First-principles data

r2SCAN gives Sc3HfC2Se2 (P3m1, no. 156) a Sc 3d PDOS at E_F (states/eV/Sc atom) of 0.51, a Hf 5d PDOS at E_F (states/eV/Hf atom) of 0.52, a C 2p PDOS at E_F (states/eV/C atom) of 0.053 and a Se 4p PDOS at E_F (states/eV/Se atom) of 0.051.